| Crystal | Symmetry | Method | Result |
|---|---|---|---|
| cupric selenate | Pnma, no. 62 | DFT (r2SCAN) | unit-cell volume (Z = 4) 297.8 Å³ |
| ZrTiGe2 | Pmn21 | vdW-DF-C09 | unit-cell volume 137.9 Å³; number of formula units Z 2 |
| MgYAl | P63/mmc | DFT (PBEsol) | unit-cell volume 134.0 Å³; number of atoms in the cell 6; volume per atom 22.33 Å³ |
| Ru₆Al₅Pb | Cmmm, no. 65 | PET-MAD-S 1.6 (machine-learned potential) | unit-cell volume (Z = 2) 337.7 Å³ |